ScMgBa2Se5 in Cmc21 / r2SCAN+rVV10 / DOS at E_F: 0.68 per eV per atom
YLa2B10O19 in C2 / r2SCAN meta-GGA / DOS at E_F: 0.18 per eV per atom